| Formula | Symmetry | Functional | Remark | Result |
|---|---|---|---|---|
| Mn3SiC | I4/mcm | DFT (PBE) | - | net moment 0.85 μB/formula unit |
| monoclinic GeP | C2/m | r2SCAN+D4 | - | total spin moment per formula unit 0.00 μB |
| Lu3Y2AgAu4 | R-3m | r2SCAN meta-GGA | - | total magnetic moment 0.00 μB/formula unit |
| CsCl-type ruthenium aluminide | - | revPBE+D3 | - | total spin moment per formula unit 0.00 μB |
| KAu3Sn3 | Pmmn | r2SCAN meta-GGA | - | magnetic moment 0.00 μB per formula unit |
| CaAu2 | Imma | DFT (PBEsol) | - | total spin moment 0.00 μB/formula unit |
| PaNpVO6 | P-31c | r2SCAN+U | - | total spin moment 5.00 μB/formula unit |
| Sc2Ir3Ga9 | Cmcm | r2SCAN meta-GGA | - | magnetic moment 0.00 μB/formula unit |
| BaVO2 | R-3m | LAK | not the ground state | magnetic moment 2.90 μB/formula unit |
| LiAlSi2N4 | Pc | r2SCAN meta-GGA | - | magnetic moment 0.00 μB/formula unit |
| lead pyrosulfate (PbS2O7) | C2/c | r2SCANh | - | total magnetic moment per formula unit 0.00 μB |
| Sc5C2 | C2/m | r2SCAN meta-GGA | the magnetic order is undecided | total spin moment 0.12 μB/formula unit |
| Li2CeBiS4 | P2/m | r2SCAN meta-GGA | - | total magnetic moment 1.00 μB/formula unit |
| titanium tribromide (TiBr3) | R-3 | r2SCAN meta-GGA | other calculations of this phase find no net moment | total spin moment 1.0 μB/formula unit |
| PaU4O10 | I4/m | r2SCAN+U | - | net moment per formula unit 9.0 μB |
| MnAl6Sn2 | P-62m | r2SCAN meta-GGA | another spin order may be lower | magnetic moment 0.7 μB/formula unit |